Computed values

Within r2SCAN with spin–orbit coupling, hole carriers in paralstonite BaCa(CO3)2 is found to have a thermopower S with 1e+18 carriers/cm³ at 300 K of 696 μV K⁻¹, a thermopower S with 1e+19 carriers/cm³ at 300 K of 498 μV K⁻¹, a thermopower S with 1e+20 carriers/cm³ at 300 K of 302 μV K⁻¹ and a thermopower S with 1e+21 carriers/cm³ at 300 K of 123 μV K⁻¹.